Simulation summary

[PET-MAD-S 1.6 (machine-learned potential)] RhSr₂PbO₅ in Immm, #71: cell volume V (Z = 2) = 265.3 Å³
[r²SCAN] RhThAs in F4̄3m, #216: unit cell volume = 274.1 Å³, number of atoms in the cell = 12
[r²SCAN] Co₆TiSi₆ in P6/mmm, #191: unit cell volume (Z = 1) = 148.7 Å³
[r²SCAN] AuTi₃O in Pm3̄m, #221: unit cell volume = 69.60 Å³, number of formula units Z = 1
[PET-OMAD-S (machine-learned potential)] BiInRb₂I₆ in R3, #146: unit cell volume (hexagonal axes) = 1393 Å³, number of atoms in the cell = 30, volume per atom = 46.44 Å³
[MACE-MPA-0 (machine-learned potential)] Hg₃ZnSe₄ in R3m, #160: conventional cell volume (hexagonal axes) = 698.5 Å³, number of formula units Z = 3
[rigid-ion Morse (force field)] TiO2 in P3121: volume of the unit cell = 172.7 Å³, number of formula units Z = 3
[r²SCAN] Mo₂Nb₄ZrHfC₆ in Pm, #6: conventional cell volume = 175.7 Å³, number of formula units Z = 1
[PET-OMat-S (machine-learned potential)] RhNi4 in I4/mmm: cell volume V = 115.5 Å³, number of atoms in the cell = 10
[MS2] PdRu₂W in P4/mmm, #123: unit cell volume (4 atoms) = 56.29 Å³, volume per atom = 14.07 Å³
[PBEsol] GaB₃N₂P₂ in P3m1, #156: volume of the unit cell (Z = 1) = 81.19 Å³, volume per atom = 10.15 Å³
[PET-OMAD-S+D3(BJ) (machine-learned potential)] SnCs₂Cl₂I₂ in I4/mmm, #139: unit-cell volume (14 atoms) = 542.1 Å³